Computed values

SrGeTeO₆ [P312]; r²SCAN; powder SHG coefficient 0.83 pm/V; max. d_SHG (all polarizations parallel) 1.20 pm/V; Miller coefficient 0.075 pm/V
C₁₀H₂₄BrN₂NaO₅ [C2]; r²SCAN; powder SHG coefficient 0.27 pm/V; max. d_SHG (all polarizations parallel) 0.42 pm/V; Miller coefficient 0.080 pm/V
ZnBeS2 [Pmc21]; r²SCAN; powder SHG coefficient 3.54 pm/V; max. d_SHG (all polarizations parallel) 7.69 pm/V; Miller coefficient 0.048 pm/V
Ag2In2GeS6 [Cc]; r²SCAN; powder SHG coefficient 6.82 pm/V; max. d_SHG (all polarizations parallel) 8.15 pm/V; Miller coefficient 0.054 pm/V
Ta₉VO₂₅ [I4̄]; r²SCAN; powder SHG coefficient 1.06 pm/V; max. d_SHG (all polarizations parallel) 1.45 pm/V; Miller coefficient 0.020 pm/V
Sr2C3 [Fdd2]; r²SCAN; powder SHG coefficient 18.5 pm/V; max. d_SHG (all polarizations parallel) 28.7 pm/V; Miller coefficient 0.138 pm/V
Zn₄P₆N₁₂Se [I4̄3m]; r²SCAN; powder SHG coefficient 2.59 pm/V; max. d_SHG (all polarizations parallel) 3.54 pm/V; refractive index n 2.074; Miller coefficient 0.072 pm/V
lithium sodium tetraborate (NaLiB₄O₇) [Fdd2]; r²SCAN; powder SHG coefficient 0.19 pm/V; max. d_SHG (all polarizations parallel) 0.35 pm/V; Miller coefficient 0.057 pm/V
Ba(NH3)2(BH4)2 [Pnc2]; r²SCAN; powder SHG coefficient 0.13 pm/V; max. d_SHG (all polarizations parallel) 0.19 pm/V; Miller coefficient 0.040 pm/V
CaLa₂HfO₆ [R3]; r²SCAN; powder SHG coefficient 1.33 pm/V; max. d_SHG (all polarizations parallel) 1.98 pm/V; Miller coefficient 0.042 pm/V
Ag₂HgSiSe₃S [Cm]; r²SCAN; powder SHG coefficient 60.6 pm/V; max. d_SHG (all polarizations parallel) 123 pm/V; Miller coefficient 0.169 pm/V
Hg3Se2Cl2 [I213]; r²SCAN; powder SHG coefficient 0.65 pm/V; max. d_SHG (all polarizations parallel) 0.89 pm/V; refractive index n 2.351; Miller coefficient 0.007 pm/V
RhSeF [P3m1]; r²SCAN; powder SHG coefficient 64.7 pm/V; max. d_SHG (all polarizations parallel) 98.8 pm/V; Miller coefficient 0.111 pm/V
SrZn(AsO₄)(OH) [P2₁2₁2₁]; r²SCAN; powder SHG coefficient 0.15 pm/V; max. d_SHG (all polarizations parallel) 0.21 pm/V; Miller coefficient 0.015 pm/V
Cu3TaTe2S2 [Cmm2]; r²SCAN; powder SHG coefficient 15.8 pm/V; max. d_SHG (all polarizations parallel) 23.6 pm/V; Miller coefficient 0.066 pm/V